First-principles data

MoSSe (space group P-3m1) by PBE+D3(BJ) -> volume of the conventional unit cell (6 atoms) 111.8 Å³, volume per atom 18.63 Å³
GdMg<sub>4</sub>Cu<sub>2</sub>Cd (space group Immm) by r2SCAN -> volume of the conventional unit cell 325.3 Å³, number of formula units Z 2, volume per atom 20.33 Å³
Ga<sub>5</sub>P<sub>2</sub>As<sub>2</sub>Sb (space group C2) by PBEsol -> volume of the conventional unit cell (20 atoms) 451.9 Å³
Pm3Pd20P6 (space group Fm-3m) by r2SCAN -> volume of the conventional unit cell 1840 Å³, number of atoms in the cell 116, volume per atom 15.86 Å³
Ba2RuTaO6 (space group P4/mmm) by PBEsol -> volume of the conventional unit cell (Z = 1) 132.3 Å³
Ti<sub>2</sub>CP (space group P6<sub>3</sub>/mmc) by MACE-MPA-0 (machine-learned potential) -> volume of the conventional unit cell (Z = 2) 100.0 Å³
B2 LuIr by BEEF-vdW -> volume of the conventional unit cell (2 atoms) 38.38 Å³
WMo<sub>2</sub> (space group I4/mmm) by EAM (force field) -> volume of the conventional unit cell 94.80 Å³, number of formula units Z 2
Y<sub>3</sub>PdGa<sub>2</sub> (space group P4/mmm) by PBEsol -> volume of the conventional unit cell (Z = 1) 129.4 Å³
Li<sub>11</sub>Sr (space group I4<sub>1</sub>/amd) by r2SCAN -> volume of the conventional unit cell 1165 Å³, number of formula units Z 4
HfSi2O6 (space group C222) by PET-OMAD-S (machine-learned potential) -> volume of the conventional unit cell (Z = 2) 304.6 Å³, volume per atom 16.92 Å³
LiCrS<sub>2</sub> (space group C2/m) by MACE-MPA-0 (machine-learned potential) -> volume of the conventional unit cell 128.1 Å³, number of formula units Z 2
Cu<sub>4</sub>Cd<sub>2</sub>Si<sub>2</sub>Te<sub>7</sub>Se (space group P1) by r2SCAN -> volume of the conventional unit cell (16 atoms) 442.0 Å³, volume per atom 27.63 Å³
Ba<sub>2</sub>SnS<sub>5</sub> (space group P2<sub>1</sub>/c) by r2SCAN+rVV10 -> volume of the conventional unit cell 860.5 Å³, number of formula units Z 4, volume per atom 26.89 Å³
Li<sub>2</sub>NbVSe<sub>4</sub> (space group P-6m2) by PBEsol -> volume of the conventional unit cell (8 atoms) 136.0 Å³, volume per atom 17.00 Å³
Ga4Te3S (space group Cm) by r2SCAN+D3(BJ) -> volume of the conventional unit cell (16 atoms) 451.8 Å³